Simulation summary

* HgV4O10 (C2/m, No. 12): r2SCAN+U (remark: metallic, and in good metals electrons carry most of the heat) ratio of bulk modulus to shear modulus 2.04, speed of sound (longitudinal) 4.85 km/s, vt 2.64 km/s, mean sound velocity vm 2.95 km/s, Debye temperature (ΘD) 373 K, minimum lattice thermal conductivity 1.0 W m⁻¹ K⁻¹
* NiRhSe4 (P2/m): r2SCAN+rVV10 (remark: metallic, and in good metals electrons carry most of the heat) ratio of bulk modulus to shear modulus 2.56, speed of sound (longitudinal) 3.78 km/s, vt 1.91 km/s, mean sound velocity vm 2.14 km/s, Debye temperature (ΘD) 240 K, minimum lattice thermal conductivity 0.60 W m⁻¹ K⁻¹
* La4Ir2Te (R-3m): r2SCAN+rVV10 (remark: metallic, and in good metals electrons carry most of the heat) ratio of bulk modulus to shear modulus 2.03, speed of sound (longitudinal) 2.98 km/s, vt 1.62 km/s, mean sound velocity vm 1.81 km/s, Debye temperature (ΘD) 171 K, minimum lattice thermal conductivity 0.35 W m⁻¹ K⁻¹
* V6GaAl5 (Immm, No. 71): r²SCAN (remark: metallic, and in good metals electrons carry most of the heat) ratio of bulk modulus to shear modulus 1.42, speed of sound (longitudinal) 6.69 km/s, vt 4.03 km/s, mean sound velocity vm 4.46 km/s, Debye temperature (ΘD) 545 K, minimum lattice thermal conductivity 1.4 W m⁻¹ K⁻¹
* Mg7Au2Sn (I4/mmm, No. 139): r²SCAN (remark: metallic, and in good metals electrons carry most of the heat) ratio of bulk modulus to shear modulus 1.94, speed of sound (longitudinal) 4.28 km/s, vt 2.36 km/s, mean sound velocity vm 2.63 km/s, Debye temperature (ΘD) 281 K, minimum lattice thermal conductivity 0.64 W m⁻¹ K⁻¹
* ZnIn2Te3Se (P1, No. 1): r2SCAN+rVV10 ratio of bulk modulus to shear modulus 1.83, speed of sound (longitudinal) 3.16 km/s, vt 1.78 km/s, mean sound velocity vm 1.98 km/s, Debye temperature (ΘD) 186 K, minimum lattice thermal conductivity 0.37 W m⁻¹ K⁻¹
* CaBi4O9 (P2/c, No. 13): r²SCAN ratio of bulk modulus to shear modulus 1.94, speed of sound (longitudinal) 4.10 km/s, vt 2.27 km/s, mean sound velocity vm 2.53 km/s, Debye temperature (ΘD) 307 K, minimum lattice thermal conductivity 0.80 W m⁻¹ K⁻¹
* BaPbSi2O6 (Cmcm): r²SCAN ratio of bulk modulus to shear modulus 1.82, speed of sound (longitudinal) 4.73 km/s, vt 2.66 km/s, mean sound velocity vm 2.96 km/s, Debye temperature (ΘD) 352 K, minimum lattice thermal conductivity 0.89 W m⁻¹ K⁻¹
* La4FeSn8 (Pmm2): r²SCAN (remark: metallic, and in good metals electrons carry most of the heat) ratio of bulk modulus to shear modulus 1.65, speed of sound (longitudinal) 3.78 km/s, vt 2.19 km/s, mean sound velocity vm 2.43 km/s, Debye temperature (ΘD) 237 K, minimum lattice thermal conductivity 0.49 W m⁻¹ K⁻¹
* CaSn3S4 (Pm, No. 6): r2SCAN+rVV10 ratio of bulk modulus to shear modulus 2.08, speed of sound (longitudinal) 3.99 km/s, vt 2.16 km/s, mean sound velocity vm 2.41 km/s, Debye temperature (ΘD) 249 K, minimum lattice thermal conductivity 0.56 W m⁻¹ K⁻¹
* SrAgZn2Ge (Imm2, No. 44): r²SCAN (remark: metallic, and in good metals electrons carry most of the heat) ratio of bulk modulus to shear modulus 2.03, speed of sound (longitudinal) 4.06 km/s, vt 2.21 km/s, mean sound velocity vm 2.47 km/s, Debye temperature (ΘD) 268 K, minimum lattice thermal conductivity 0.63 W m⁻¹ K⁻¹
* Ni3IrGe2 (Pmc21): r²SCAN (remark: metallic, and in good metals electrons carry most of the heat) ratio of bulk modulus to shear modulus 3.59, speed of sound (longitudinal) 5.02 km/s, vt 2.26 km/s, mean sound velocity vm 2.55 km/s, Debye temperature (ΘD) 328 K, minimum lattice thermal conductivity 0.99 W m⁻¹ K⁻¹
* VPd5 (Cmmm, No. 65): r²SCAN (remark: metallic, and in good metals electrons carry most of the heat) ratio of bulk modulus to shear modulus 2.80, speed of sound (longitudinal) 4.96 km/s, vt 2.44 km/s, mean sound velocity vm 2.74 km/s, Debye temperature (ΘD) 333 K, minimum lattice thermal conductivity 0.91 W m⁻¹ K⁻¹
* CuZrF6 (P-1, No. 2): r²SCAN ratio of bulk modulus to shear modulus 0.77, speed of sound (longitudinal) 3.18 km/s, vt 2.20 km/s, mean sound velocity vm 2.39 km/s, Debye temperature (ΘD) 293 K, minimum lattice thermal conductivity 0.72 W m⁻¹ K⁻¹
* CoCr2TiO6 (R3, No. 146): r2SCAN+U ratio of bulk modulus to shear modulus 2.18, speed of sound (longitudinal) 8.27 km/s, vt 4.41 km/s, mean sound velocity vm 4.93 km/s, Debye temperature (ΘD) 680 K, minimum lattice thermal conductivity 2.0 W m⁻¹ K⁻¹
* Ag9InAl2 (P4/mmm, No. 123): r²SCAN (remark: metallic, and in good metals electrons carry most of the heat) ratio of bulk modulus to shear modulus 4.20, speed of sound (longitudinal) 3.85 km/s, vt 1.64 km/s, mean sound velocity vm 1.85 km/s, Debye temperature (ΘD) 213 K, minimum lattice thermal conductivity 0.59 W m⁻¹ K⁻¹
* Mg2Hg (Pnma, No. 62): r²SCAN (remark: metallic, and in good metals electrons carry most of the heat) ratio of bulk modulus to shear modulus 2.52, speed of sound (longitudinal) 3.46 km/s, vt 1.76 km/s, mean sound velocity vm 1.98 km/s, Debye temperature (ΘD) 214 K, minimum lattice thermal conductivity 0.51 W m⁻¹ K⁻¹
* TaCuZn (I4mm): r²SCAN (remark: metallic, and in good metals electrons carry most of the heat) ratio of bulk modulus to shear modulus 2.22, speed of sound (longitudinal) 4.70 km/s, vt 2.49 km/s, mean sound velocity vm 2.79 km/s, Debye temperature (ΘD) 342 K, minimum lattice thermal conductivity 0.91 W m⁻¹ K⁻¹
* BiAlGeO5 (Pbam, No. 55): r²SCAN ratio of bulk modulus to shear modulus 1.93, speed of sound (longitudinal) 6.47 km/s, vt 3.58 km/s, mean sound velocity vm 3.99 km/s, Debye temperature (ΘD) 530 K, minimum lattice thermal conductivity 1.5 W m⁻¹ K⁻¹
* Ta2BS (P63/mmc): r²SCAN (remark: metallic, and in good metals electrons carry most of the heat) ratio of bulk modulus to shear modulus 1.55, speed of sound (longitudinal) 5.59 km/s, vt 3.29 km/s, mean sound velocity vm 3.65 km/s, Debye temperature (ΘD) 450 K, minimum lattice thermal conductivity 1.2 W m⁻¹ K⁻¹
* Ge(SeO3)2 (Pa-3, No. 205): r²SCAN ratio of bulk modulus to shear modulus 1.43, speed of sound (longitudinal) 5.15 km/s, vt 3.10 km/s, mean sound velocity vm 3.43 km/s, Debye temperature (ΘD) 432 K, minimum lattice thermal conductivity 1.1 W m⁻¹ K⁻¹
* Hf2TiRh (P4/mmm, No. 123): r²SCAN (remark: metallic, and in good metals electrons carry most of the heat) ratio of bulk modulus to shear modulus 2.28, speed of sound (longitudinal) 4.45 km/s, vt 2.34 km/s, mean sound velocity vm 2.62 km/s, Debye temperature (ΘD) 295 K, minimum lattice thermal conductivity 0.73 W m⁻¹ K⁻¹
* Sn5As4S (I4/mmm, No. 139): r²SCAN (remark: metallic, and in good metals electrons carry most of the heat) ratio of bulk modulus to shear modulus 1.89, speed of sound (longitudinal) 4.26 km/s, vt 2.37 km/s, mean sound velocity vm 2.64 km/s, Debye temperature (ΘD) 273 K, minimum lattice thermal conductivity 0.60 W m⁻¹ K⁻¹
* Sc2InSe (R-3m, No. 166): r²SCAN (remark: metallic, and in good metals electrons carry most of the heat) ratio of bulk modulus to shear modulus 1.94, speed of sound (longitudinal) 4.89 km/s, vt 2.70 km/s, mean sound velocity vm 3.01 km/s, Debye temperature (ΘD) 318 K, minimum lattice thermal conductivity 0.72 W m⁻¹ K⁻¹